First-principles data

According to r2SCAN meta-GGA, Zr2Hf3Ge4 (P21/c, No. 14) has an energy above hull of 0.0 meV/atom, a cohesive energy of 5.96 eV/atom, a states at Fermi level of 0.55 per eV per atom, an unenhanced Sommerfeld coefficient of 11.61 mJ/(mol K²), a density of 9.88 g/cm³ and a formation energy with spin-orbit coupling of -0.855 eV/atom.
At the a learned potential, harmonic, on a structure that the potential relaxed and DFT didn't level, Ga2Nb3Ti3 (R32, No. 155) shows a ratio of the lowest phonon gap's upper edge to its lower (1 if there is no gap) by a learned potential of 1.09, a zero-point energy by a learned potential of 30.0 meV per atom and a vibrational entropy at 298 K by a learned potential of 267.2 J/(mol K).
At the PBEsol+DMFT level, Ni2SSe2 (R-3m, No. 166) (at 1.5 GPa) shows an electronic heat capacity coefficient γ of 8.695 mJ/(mol K²).
At the r2SCAN meta-GGA level, TbCoGe (Pnma) shows an energy above hull of 25 meV/atom, a states at Fermi level of 0.81 per eV per atom, an unenhanced Sommerfeld coefficient of 5.73 mJ/(mol K²), a density of 9.03 g/cm³ and a net moment without 4f moments of 0.00 μB per formula unit.
According to r2SCAN meta-GGA, Au2DySi2 (I4/mmm, No. 139) (remark: 4f levels left out) has an energy above hull of 7 meV/atom, a states at Fermi level of 0.23 per eV per atom, an unenhanced Sommerfeld coefficient of 2.70 mJ/(mol K²), a density of 11.13 g/cm³ and a formation energy with spin-orbit coupling of -0.596 eV/atom.
At the r2SCAN meta-GGA level, Ti4Ag3YO12 (Im-3, No. 204) shows a vibrational entropy (50 K) of 38 J/(mol K), a vibrational entropy (100 K) of 128 J/(mol K), a vibrational entropy (200 K) of 310 J/(mol K), a vibrational entropy (298 K) of 458 J/(mol K), a vibrational entropy (600 K) of 770 J/(mol K) and a vibrational entropy (1000 K) of 1016 J/(mol K).
According to PBEsol+DMFT, the (10-10) surface of CoTi6S2 (P-62m, No. 189) (11.6 Å film) has an electronic heat capacity coefficient γ of 36.180 mJ/(mol K²).
At the PBEsol+DMFT level, Ir2FeCr (Pmmm, No. 47) (+3% biaxial strain in the (001) plane) shows an electronic heat capacity coefficient γ of 45.96 mJ/(mol K²).
According to a learned potential, harmonic, at constant volume, without any electrons' part, on a structure that the potential relaxed and DFT didn't, Bi3Ge6MoO18 (P3) has a harmonic heat capacity at 298 K by a learned potential of 515 J/(mol K).
At the r²SCAN+U level, MgCoGaO4 (P4122) shows an isochoric heat capacity (50 K) of 7.0 J/(mol K), an isochoric heat capacity (100 K) of 31.5 J/(mol K), an isochoric heat capacity (200 K) of 86.1 J/(mol K), an isochoric heat capacity (298 K) of 121.1 J/(mol K), an isochoric heat capacity (600 K) of 157.5 J/(mol K) and an isochoric heat capacity (1000 K) of 168.0 J/(mol K).
According to r²SCAN, harmonic, LiAl4O8H3 (R3m, No. 160) has a ratio of the lowest phonon gap's upper edge to its lower (1 if there is no gap) by r2SCAN of 1.41, a zero-point energy by r2SCAN of 120.0 meV per atom and a vibrational entropy at 298 K by r2SCAN of 152 J/(mol K).
According to r²SCAN+rVV10, Bi11Sr4 (P-1, No. 2) has an energy above hull of 107 meV/atom, a cohesive energy of 2.86 eV/atom, a states at Fermi level of 0.47 per eV per atom, an unenhanced Sommerfeld coefficient of 16.5 mJ/(mol K²), a density of 8.74 g/cm³ and a formation energy with spin-orbit coupling of -0.476 eV/atom.
According to r²SCAN+rVV10, AuSr2P (P21/m, No. 11) has a vibrational entropy (50 K) of 28.4 J/(mol K), a vibrational entropy (100 K) of 72.0 J/(mol K), a vibrational entropy (200 K) of 132.0 J/(mol K), a vibrational entropy (298 K) of 170.0 J/(mol K), a vibrational entropy (600 K) of 238.4 J/(mol K) and a vibrational entropy (1000 K) of 289.2 J/(mol K).
At the PBEsol+DMFT level, BiNiSrBaO6 (I-4m2, No. 119) shows an electronic heat capacity coefficient γ of 4.00 mJ/(mol K²).
According to r2SCAN meta-GGA, Sn6Ir4Ca (I-42m, No. 121) has an energy above hull of 0.0 meV/atom, a cohesive energy of 5.01 eV/atom, a states at Fermi level of 0.19 per eV per atom, an unenhanced Sommerfeld coefficient of 5.0 mJ/(mol K²), a density of 10.68 g/cm³ and a formation energy with spin-orbit coupling of -0.434 eV/atom.
At the PBEsol+DMFT level, the (001) surface of Mn6MoTi5 (Immm, No. 71) (12.5 Å film) shows an electronic heat capacity coefficient γ of 54.08 mJ/(mol K²).
According to r2SCAN meta-GGA, Pb2Tl2KRb (P4mm, No. 99) has an energy above hull of 1 meV/atom, a cohesive energy of 2.14 eV/atom, a states at Fermi level of 0.25 per eV per atom, an unenhanced Sommerfeld coefficient of 3.48 mJ/(mol K²), a density of 6.95 g/cm³ and a formation energy with spin-orbit coupling of -0.288 eV/atom.
At the PBEsol+DMFT level, ZrTiZnGa (I-4m2) (-2.4% biaxial strain in the (001) plane) shows an electronic heat capacity coefficient γ of 8.956 mJ/(mol K²).
According to r²SCAN+rVV10, PdK2As2 (Cmcm, No. 63) has an isochoric heat capacity (50 K) of 56.0 J/(mol K), an isochoric heat capacity (100 K) of 94.5 J/(mol K), an isochoric heat capacity (200 K) of 115.0 J/(mol K), an isochoric heat capacity (298 K) of 120.0 J/(mol K), an isochoric heat capacity (600 K) of 123.5 J/(mol K) and an isochoric heat capacity (1000 K) of 124.5 J/(mol K).
At the a learned potential, harmonic, at constant volume, on a structure that the potential relaxed and DFT didn't level, BeZnS2 (Pna21, No. 33) shows a harmonic heat capacity at 298 K by a learned potential of 80.8 J/(mol K).
According to r2SCAN meta-GGA, Pt2Rh2Y5 (Cmce, No. 64) has an energy above hull of 29 meV/atom, a cohesive energy of 5.76 eV/atom, a states at Fermi level of 0.51 per eV per atom, an unenhanced Sommerfeld coefficient of 10.89 mJ/(mol K²), a density of 8.42 g/cm³ and a formation energy with spin-orbit coupling of -0.980 eV/atom.
According to PBEsol+DMFT, a (11-20) film of VO (vanadium(II) oxide) (about 9 Å thick, with S for the outermost O) has an electronic heat capacity coefficient γ of 5.314 mJ/(mol K²).
At the r2SCAN meta-GGA level, Sc5Ge4 (Pnma, No. 62) shows an isochoric heat capacity (50 K) of 50.4 J/(mol K), an isochoric heat capacity (100 K) of 135.0 J/(mol K), an isochoric heat capacity (200 K) of 194.4 J/(mol K), an isochoric heat capacity (298 K) of 210.6 J/(mol K), an isochoric heat capacity (600 K) of 220.5 J/(mol K) and an isochoric heat capacity (1000 K) of 223.2 J/(mol K).
At the r2SCAN meta-GGA level, Al2InCa6 (Immm, No. 71) shows an energy above hull of 49 meV/atom, a cohesive energy of 2.71 eV/atom, a states at Fermi level of 0.61 per eV per atom, an unenhanced Sommerfeld coefficient of 12.87 mJ/(mol K²) and a density of 2.34 g/cm³.